Simulation summary

triclinic WRb2ClF6 in P1 was studied in r2SCAN+U, where its electron density-of-states effective mass equals 9.4 m_0, its conduction-band effective DOS at 300 K equals 7.3e+20 cm⁻³, its ΔE to next CB (same spin) equals 0.01 eV, its opposite-spin CB edge relative to the overall CB minimum equals 0.47 eV, its mdh* equals 15 m_0 and its VB effective density of states at 300 K equals 1.5e+21 cm⁻³.
monoclinic BiYO4 in P2_1/c was studied in DFT-r2SCAN, where its me* at 9° from [101] equals 0.44 m_0, its effective mass of electrons along the crystallographic b axis equals 0.45 m_0 and its me* at 9° from [10−1] equals 0.53 m_0.